C1 Hf4 O1 in P2/m | DFT (r2SCAN) | volume of the unit cell: 94.82 Å³ | number of atoms in the cell: 6 | volume per atom: 15.80 Å³